{"compound": "AgIn5S4Se4", "space_group": "P-42m", "method": "PET-OMat-S (machine-learned potential)", "unit cell volume (Z = 1) [Å³]": 401.0, "volume per atom [Å³]": 28.64}
{"compound": "SnGeCSi5", "space_group": "Amm2", "method": "PET-OMat-S (machine-learned potential)", "volume of the conventional unit cell [Å³]": 295.5, "number of formula units Z": 2, "volume per atom [Å³]": 18.47}
{"compound": "AuSnGeAs", "space_group": "R3m", "method": "r²SCAN+rVV10", "unit cell volume (hexagonal axes, Z = 3) [Å³]": 302.4}
{"compound": "strontium aluminum oxide Sr2Al2O5", "space_group": "Ima2", "method": "r²SCAN", "volume of the unit cell [Å³]": 448.1, "number of formula units Z": 4}
{"compound": "W2RuPt intermetallic", "space_group": "Pmmm", "method": "r²SCAN-L", "unit cell volume (4 atoms) [Å³]": 61.07}
{"compound": "hafnium platinum silicide HfPt5Si", "space_group": "P4/mmm", "method": "r²SCAN", "volume of the conventional unit cell [Å³]": 110.6, "number of atoms in the cell": 7}
{"compound": "Sc3NiAl5 intermetallic", "space_group": "P-62m", "method": "r²SCAN-L", "unit cell volume (Z = 1) [Å³]": 156.4}
{"compound": "diamond-cubic germanium", "space_group": "Fd-3m", "method": "GFN1-xTB (tight binding)", "unit cell volume [Å³]": 195.1, "number of atoms in the cell": 8}
{"compound": "Mg5STe2Se2", "space_group": "Cm", "method": "r²SCAN", "conventional cell volume [Å³]": 562.6, "number of formula units Z": 2}
{"compound": "Mo2IrPt5 intermetallic", "space_group": "Amm2", "method": "PET-OMat-S (machine-learned potential)", "unit cell volume (16 atoms) [Å³]": 245.9}
{"compound": "ordered HgMnS1.5Te0.5", "space_group": "Pm", "method": "r²SCAN", "unit cell volume [Å³]": 199.0, "number of atoms in the cell": 8}
{"compound": "Cu2CoSnSe4", "space_group": "I-42m", "method": "r²SCAN", "cell volume [Å³]": 362.2, "number of formula units Z": 2}